{"compound": "O6Si2Ti", "space_group": "C2/c, monoclinic", "system": "Cl_O center, 8f position, fractional coordinates 0.14, 0.24, 0.22, synthesis conditions most favouring the defect", "method": "r2SCAN with HSE06 band edges", "remark": "further charges may be stable", "formation energy with Fermi level at valence band top (charge +1) [eV]": -2.35, "formation energy with Fermi level at valence band top (charge 0) [eV]": 1.17}